Calculated properties

## Magnéli phase O<sub>9</sub>V<sub>5</sub>
HSE06, harmonic, at constant volume results
heat capacity at 298 K in the harmonic approximation (HSE06): 252 J/(mol K)